{"compound": "Al2GaBNAs3", "space_group": "Amm2", "method": "SevenNet-0 (machine-learned potential)", "unit cell volume (Z = 2) [Å³]": 280.9}